Cs2Fe2O(PO4)2 [P-1] by r²SCAN+U → hole effective mass at 14° from the c* axis 12 mₑ, m* of holes at 14° from the a-axis 21 mₑ, effective mass of holes at 11° to the ac-plane normal 42 mₑ
InGa2AlS6 [C2/c] by r²SCAN → hole effective mass perpendicular to the bc plane 0.56 mₑ, hole mass along the b-axis 2.8 mₑ, m*_h,∥c 4.5 mₑ
CaPbSiO5 [C2/c] by r²SCAN → hole mass 13° off [10−1] 1.2 mₑ, hole mass 9° off [101] 2.4 mₑ, hole mass along the b-axis 11 mₑ
Tl2Ge2S5 [C2/c] by r²SCAN+rVV10 → hole mass along the b-axis 1.0 mₑ, hole eff. mass (18° from c) 1.6 mₑ, hole effective mass at 18° from the normal to the bc plane 3.1 mₑ
Ce2PoO6 [P-3m1] by r²SCAN → hole eff. mass (ab plane) 2.8 mₑ, m*_h,∥c 10 mₑ
CsYGeI6 [P312] by r²SCAN+rVV10 → hole eff. mass (ab plane) 10 mₑ, m*_h,∥c 32 mₑ
magnesium metasilicate orthopyroxene by r²SCAN → hole effective mass along the a axis 2.9 mₑ, m*_h,∥c 18 mₑ, hole mass along the b-axis 20 mₑ
NaYTeS [R3m] by r²SCAN+rVV10 → hole eff. mass (ab plane) 0.45 mₑ, m*_h,∥c 4.9 mₑ